First-principles data

trigonal Pd₃ZnIn₂ in P3̄m1 (wavelength: 633, thickness: 10) was studied in PBEsol, from the optical spectrum, where its ωp,intra equals 7.76 eV.
Within PBE, rhombohedral Hf₄S₇Se in R3m (remark: doubtful) is found to have a static dielectric constant of 48.0.
cubic Hg₃Te₂Br₂ in I2₁3 was studied in r2SCAN+rVV10 (remark: without LO-TO splitting), where its highest phonon wavenumber at q = 0 (without LO–TO splitting) equals 181 cm⁻¹.
BaFeON in Cmce was studied in r2SCAN, where its ρ equals 5.73 g/cm3, its energy above the convex hull of competing phases equals 32 meV/atom and its cohesive energy per atom equals 5.00 eV/atom.